Task: estimate the DFT-r2SCAN result for the (100) surface plane of gamma′-Ni4N (remark: on the Ni side of (100), with the saddle 0.24 eV below the gas).
Answer: energy barrier for dissociating gaseous H2O on the surface (r²SCAN) 0.00 eV

Task: estimate the DFT-r2SCAN result for the (111) surface plane of cubic AlPt6Ni [Fm-3m, #225] (remark: on the Pt3Al side of (111), with the saddle 0.07 eV below the gas).
Answer: energy barrier for dissociating gaseous H2O on the surface (r²SCAN) 0.00 eV